DFT-r2SCAN gives FeRh2Se4 (C2/m) (remark: may be too low, without LO-TO splitting) an upper limit of the phonon spectrum of 244 cm⁻¹.